First-principles data

| Crystal | Space group | System | Functional | Frequency at which the normalised accumulated lattice thermal conductivity reaches 50% [1/cm] | Frequency at which the normalised accumulated lattice thermal conductivity reaches 90% [1/cm] |
|---|---|---|---|---|---|
| tetragonal YOF | P4/nmm | at 300 K | r2SCAN meta-GGA | 116 | 443 |
| KVO2(SO4) | P212121 | for T = 300 K | r2SCAN meta-GGA | 60 | 721 |
| SbSiSe3 | R-3 | for T = 300 K | r2SCAN+rVV10 | 28 | 79 |
| ThOS | P4/nmm | for T = 600 K | r2SCAN meta-GGA | 63 | 336 |
| AsP3 | Cm | for T = 300 K | r2SCAN+rVV10 | 81 | 155 |
| ordered TiGe0.125Si0.875 | P-1 | for T = 300 K | r2SCAN meta-GGA | 84 | 187 |
| CaTaSbO6 | P-31c | for T = 600 K | r2SCAN meta-GGA | 58 | 190 |
| SnP2Se6 | R3 | for T = 600 K | r2SCAN+rVV10 | 32 | 79 |
| SrLa2Se4 | I-42d | at 300 K | r2SCAN+rVV10 | 49 | 132 |
| Sr2CoTaO6 | Fm-3m | at 300 K | r2SCAN+U | 121 | 358 |
| Cu2Al2Te3Se | C2 | for T = 300 K | r2SCAN+rVV10 | 34 | 74 |
| sarcopside-type Co3(PO4)2 | P21/c | for T = 600 K | r2SCAN+U | 68 | 195 |